{"formula": "C40 VSi2", "sg": "P6222", "xc": "HISS", "unit cell volume [Å³]": 109.2, "number of formula units Z": 3}
{"formula": "tetragonal PdAuZn", "sg": "I4mm", "xc": "DFT (LDA)", "unit cell volume (Z = 2) [Å³]": 86.11}
{"formula": "InGa3N4", "sg": "P-4m2", "xc": "DFT (LDA)", "cell volume V [Å³]": 98.30, "number of formula units Z": 1}
{"formula": "O'3-sodium manganese dioxide", "xc": "r2SCAN+U+rVV10", "volume of the conventional unit cell [Å³]": 85.12, "number of formula units Z": 2}
{"formula": "monoclinic Rh4PdPt3", "sg": "C2/m", "xc": "DFT-r2SCAN", "volume of the unit cell (Z = 2) [Å³]": 231.2}
{"formula": "La3PbB", "sg": "Pm-3m", "xc": "DFT-r2SCAN", "volume of the conventional unit cell (5 atoms) [Å³]": 153.0, "volume per atom [Å³]": 30.60}
{"formula": "LaRhIn", "sg": "P-62m", "xc": "DFT-PBEsol", "volume of the unit cell [Å³]": 202.0, "number of formula units Z": 3}
{"formula": "trigonal LiAgCeCl6", "sg": "P-31c", "xc": "r2SCAN+rVV10", "conventional cell volume [Å³]": 439.0, "number of atoms in the cell": 18}
{"formula": "rhombohedral FePbF6", "sg": "R-3", "xc": "DFT-HSE06", "unit cell volume (hexagonal axes, 24 atoms) [Å³]": 411.5}
{"formula": "monoclinic InGaAlP3", "sg": "Cm", "xc": "DFT-PBEsol", "unit cell volume (12 atoms) [Å³]": 262.0}
{"formula": "monoclinic Cd5HgS3Te2Se", "sg": "Cm", "xc": "PET-OMAD-S (machine-learned potential)", "cell volume [Å³]": 679.0, "number of atoms in the cell": 24}
{"formula": "rhombohedral TlIF6", "sg": "R-3m", "xc": "DFT-PBEsol", "cell volume (hexagonal axes, 24 atoms) [Å³]": 451.1, "volume per atom [Å³]": 18.80}
{"formula": "trigonal ZrMoN2", "sg": "P-3m1", "xc": "DFT-PBE", "unit cell volume [Å³]": 44.66, "number of atoms in the cell": 4}
{"formula": "trigonal TaReS3Te", "sg": "P3m1", "xc": "DFT (LDA)", "volume of the conventional unit cell (Z = 1) [Å³]": 110.2}
{"formula": "triclinic IAtCl2", "sg": "P-1", "xc": "r2SCAN+D3(BJ)", "unit-cell volume [Å³]": 284.9, "number of formula units Z": 2}
{"formula": "α-cobalt(II) sulfate", "xc": "r2SCAN+U", "conventional cell volume (24 atoms) [Å³]": 268.1, "volume per atom [Å³]": 11.17}
{"formula": "Sc3HfP4", "sg": "Cmmm", "xc": "DFT-r2SCAN", "unit cell volume (16 atoms) [Å³]": 295.7}
{"formula": "rock-salt magnesium selenide", "xc": "DFT-PBEsol", "unit-cell volume (Z = 4) [Å³]": 161.9, "volume per atom [Å³]": 20.24}
{"formula": "CaPd2GeSi", "sg": "P4/nmm", "xc": "DFT-HSE06", "unit cell volume [Å³]": 181.3, "number of formula units Z": 2}
{"formula": "W", "sg": "Im-3m", "xc": "DFT-PBEsol", "unit cell volume (2 atoms) [Å³]": 31.45}
{"formula": "tetragonal LiSrCo4P4", "sg": "P4/mmm", "xc": "DFT-PBEsol", "unit cell volume [Å³]": 139.5, "number of formula units Z": 1}
{"formula": "CdHg3Te4", "sg": "P-4m2", "xc": "Stillinger-Weber (force field)", "cell volume V [Å³]": 270.2, "number of formula units Z": 1}
{"formula": "Sc3Hf4Ir4Pt3Sb7", "sg": "R3m", "xc": "DFT-r2SCAN", "cell volume (hexagonal axes) [Å³]": 1326, "number of atoms in the cell": 63, "volume per atom [Å³]": 21.05}
{"formula": "rhombohedral Cs2K2CdAs2", "sg": "R-3m", "xc": "r2SCAN+rVV10", "conventional cell volume (hexagonal axes) [Å³]": 892.3, "number of formula units Z": 3}
{"formula": "cubic Sr2GaVO6", "sg": "Fm-3m", "xc": "DFT-PBEsol", "unit cell volume (Z = 4) [Å³]": 453.5}
{"formula": "tetragonal Sr4Bi2O", "sg": "I4/mmm", "xc": "r2SCAN+rVV10", "unit cell volume (Z = 2) [Å³]": 436.8}
{"formula": "rhombohedral Na2PbSnCl6", "sg": "R3", "xc": "DFT-PBEsol", "conventional cell volume (hexagonal axes) [Å³]": 840.7, "number of formula units Z": 3, "volume per atom [Å³]": 28.02}
{"formula": "monoclinic Zn2Pd3PtSi4", "sg": "C2", "xc": "r2SCAN+SOC", "unit cell volume (Z = 2) [Å³]": 319.9}
{"formula": "orthorhombic AuClF", "sg": "Ibam", "xc": "r2SCAN+rVV10", "unit cell volume (Z = 8) [Å³]": 477.1}
{"formula": "tetragonal La2CdO2", "sg": "I4/mmm", "xc": "DFT-r2SCAN", "unit cell volume [Å³]": 229.7, "number of formula units Z": 2}
{"formula": "rhombohedral TaNbCo3Cu", "sg": "R3m", "xc": "DFT-r2SCAN", "unit cell volume (hexagonal axes) [Å³]": 227.2, "number of atoms in the cell": 18}
{"formula": "orthorhombic CrH2 (chromium dihydride)", "sg": "Pnnm", "xc": "DFT-r2SCAN", "unit-cell volume [Å³]": 44.82, "number of formula units Z": 2, "volume per atom [Å³]": 7.470}